Calculated properties

[r²SCAN+rVV10] hexagonal silicon nitride (10-10)/barium triselenide (101): work of separation = 1.62 J/m², shortest distance across = 1.84 Å, interface dipole = 2.16 eV